Calculated properties

Within r2SCAN meta-GGA, NaAgAu₂Ti₂O₆ (space group C2, monoclinic) (remark: no self-trapped carrier was found) is found to have a stabilization energy due to electron self-trapping of 0.00 eV.